Simulation summary

La<sub>2</sub>TiRh<sub>3</sub>As<sub>4</sub> (P-4m2, #115) was studied in r²SCAN, where its zz component of the La electric-field-gradient tensor in its principal axis system equals 0.84 ×10²¹ V/m², its La-site field-gradient asymmetry parameter equals 0.33, its absolute value of the nuclear quadrupole coupling constant of lanthanum equals 4.20 MHz, its highest nuclear quadrupole resonance frequency of lanthanum equals 0.889 MHz, its zz component of the Ti electric-field-gradient tensor in its principal axis system equals 1.23 ×10²¹ V/m² and its Ti-site field-gradient asymmetry parameter equals 0.00. Mg<sub>3</sub>HgSe<sub>4</sub> (Pmn2<sub>1</sub>, #31) was studied in r2SCAN+rVV10 shifted to the HSE06 gap, where its calculated E<sub>onset</sub> − E<sub>g</sub> equals 0.04 eV, its direct absorption onset at α = 10 μm⁻¹ equals 3.40 eV, its α<sub>direct</sub> at λ = 589 nm equals 0.00 per μm and its ideal solar conversion efficiency of a 0.5 micron thick PV cell without phonon-assisted absorption equals 10.3 %.